crystal, symmetry, functional, N(EF) [per eV per atom]
orthorhombic Y2PtAgGa4, Amm2, r2SCAN, 0.26
tetragonal RhIn5, I4/mcm, r2SCAN, 0.39
tetragonal Ta3Mn3C, I41md, r2SCAN, 0.37
monoclinic Ni5Pt2, C2/c, r2SCAN, 1.03
trigonal Nb2W3Mo4, P-3m1, r2SCAN, 0.43
tetragonal Hf2ZrNb, P4/mmm, r2SCAN, 1.42
tetragonal ScTi2Co2, P4/mbm, r2SCAN, 0.88
Ni3AlO6, P-3m1, r2SCAN+U, 0.19
orthorhombic Y2NiB10, Pbam, r2SCAN, 0.16
hexagonal HfCuGa, P-6m2, r2SCAN, 0.20
Ba2MgAu3As4, P-4m2, r2SCAN, 0.19
L12 TiPd3, -, r2SCAN, 0.30